## Cu₂ScSb₂O₄Se₂ (I4/mmm)
r²SCAN+rVV10 results
remark: metallic, and in good metals electrons carry most of the heat
bulk modulus divided by modulus of rigidity: 1.63
longitudinal wave velocity: 4.82 km s⁻¹
shear-wave speed c_s: 2.80 km s⁻¹
average elastic wave velocity v_m: 3.11 km s⁻¹
T_Debye: 375 K
theoretical minimum κ_L: 0.95 W m-1 K-1